{"formula": "P-4m2 InGaP2(100) [zincblende (110)] on Pnma Ca3SiO(100)", "xc": "r2SCAN+rVV10", "ideal work of separation (W_sep) [J m⁻²]": 1.49, "shortest nearest-neighbor distance across the interface [angstrom]": 2.50}
{"formula": "BeLiSb", "sg": "No. 186", "xc": "r2SCAN shifted to the HSE06 gap", "long-wavelength refractive index": 3.36, "clamped-ion dielectric permittivity ε(∞)": 11.3, "589 nm refractive index": 3.92, "birefringence in the long-wavelength limit": 0.092, "Δn at 589 nm": 0.224, "direct optical absorption onset E_onset at 1 μm⁻¹ [eV]": 1.90}
{"formula": "Ag2La", "sg": "No. 63", "xc": "r²SCAN", "width of the photon-energy range with hyperbolic dispersion [eV]": 0.00, "avg. Im ε_inter for λ from 800 to 2500 nm": 29}
{"formula": "(1 1 0) ordered InSb0.125As0.875 surface", "sg": "No. 216", "xc": "r2SCAN+rVV10", "depth of the conduction band minimum below the vacuum level in semilocal DFT [eV]": 4.87, "surface ionization potential (semilocal DFT) [eV]": 4.96}